Simulation summary

MgCdZn$_2$S$_4$ (I$\bar{4}$), partner: Ag(001) by r²SCAN -> r2SCAN work of adhesion to Ag(001) 0.51 J/m2, W$_{ad}$/W$_{coh}$ with Ag(001) (r2SCAN) 0.25